With r2SCAN, we obtain for ScTiCu4ZnAl (P4/mmm) an avg. Bader vol. (Sc) of 10.4 Å³, an avg. Bader vol. (Ti) of 10.1 Å³, an avg. Bader vol. (Cu) of 16.6 Å³, an avg. Bader vol. (Zn) of 15.0 Å³ and an avg. Bader vol. (Al) of 8.7 Å³.